{"formula": "ScTiCN", "sg": "R3m", "case": "copper dissolved at low concentration", "xc": "r²SCAN", "heat of solution of Cu [eV]": 1.16, "heat of solution of Cu at saturation [eV]": 1.40, "change of volume by one atom of Cu [Å³]": 12.1, "excess of the heat at saturation over that from the element [eV]": 0.24}
{"formula": "ZrTaC2", "sg": "P6_3/mmc", "case": "copper dissolved at low concentration", "xc": "r²SCAN", "heat of solution of Cu [eV]": 2.09, "heat of solution of Cu at saturation [eV]": 2.09, "change of volume by one atom of Cu [Å³]": 9.3, "excess of the heat at saturation over that from the element [eV]": 0.00}
{"formula": "CoFe3N4", "sg": "P-43m", "case": "copper dissolved at low concentration", "xc": "r²SCAN", "heat of solution of Cu [eV]": 0.89, "heat of solution of Cu at saturation [eV]": 0.89, "change of volume by one atom of Cu [Å³]": -0.6, "excess of the heat at saturation over that from the element [eV]": 0.00}